Compound; Symmetry; Functional; Result
ZnTe; P6422; DFT (LDA); "unit cell volume (6 atoms) 148.1 Å³; volume per atom 24.69 Å³"
AlCo4Mn2Si; R-3m; DFT-PBEsol; "unit cell volume (hexagonal axes) 262.2 Å³; number of formula units Z 3"
SrTiN2; P21/c; DFT (r2SCAN); unit cell volume (16 atoms) 262.1 Å³
MoGaTe2; P-1; r2SCAN+rVV10; unit cell volume (Z = 18) 2406 Å³
KLaZrO4; P-421m; DFT (r2SCAN); "unit cell volume 449.7 Å³; number of formula units Z 4"
TiAu4; I4/m; hybrid DFT (HSE06); unit cell volume (Z = 2) 168.9 Å³
WNb4C5; I4/m; DFT (r2SCAN); "unit cell volume (20 atoms) 221.0 Å³; volume per atom 11.05 Å³"
ordered AlP0.5As0.5; R3m; PET-OMAD-S (machine-learned potential); unit cell volume (hexagonal axes, 12 atoms) 259.6 Å³
Rh2Mg3Li; P-3m1; DFT (r2SCAN); "unit cell volume (12 atoms) 185.6 Å³; volume per atom 15.47 Å³"
Sn2InAg7; C2/m; PET-OMat-S (machine-learned potential); "unit cell volume (Z = 2) 395.5 Å³; volume per atom 19.78 Å³"
SbAs; R3m; DFT (LDA); "unit cell volume (hexagonal axes) 146.8 Å³; number of formula units Z 3; volume per atom 24.47 Å³"
CuMgAs; P4/nmm; PET-MAD-S 1.6 (machine-learned potential); "unit cell volume 97.95 Å³; number of atoms in the cell 6"
GdGa3O6; Cm; DFT-PBEsol; "unit cell volume 242.1 Å³; number of formula units Z 2; volume per atom 12.10 Å³"
ReNCl4; I4; rVV10; "unit cell volume 271.5 Å³; number of formula units Z 2"
WSi2C3; P3m1; TPSS; unit cell volume (Z = 1) 67.28 Å³
CoH6C4O6; P21/c; r2SCAN+U+rVV10; unit cell volume (Z = 2) 296.1 Å³
Al4ZrNb; F-43m; PET-OMAD-S (machine-learned potential); "unit cell volume 392.6 Å³; number of formula units Z 4"
InBiNaF6; F-43m; DFT (r2SCAN); unit cell volume (Z = 4) 717.1 Å³
ZrCo2Si2; I4/mmm; DFT-PBEsol; "unit cell volume 132.2 Å³; number of formula units Z 2"
GaYScN3; P3m1; DFT (r2SCAN); "unit cell volume 70.50 Å³; number of atoms in the cell 6"
MgSi; Pnma; PET-MAD-S 1.6 (machine-learned potential); unit cell volume (8 atoms) 150.2 Å³
SiGe; P3m1; hybrid DFT (HSE06); "unit cell volume 213.8 Å³; number of atoms in the cell 10"
GaSb; -; DFT (LDA); "unit cell volume (Z = 4) 221.1 Å³; volume per atom 27.64 Å³"
Al2BaO4; Ama2; AM05; unit cell volume (28 atoms) 419.3 Å³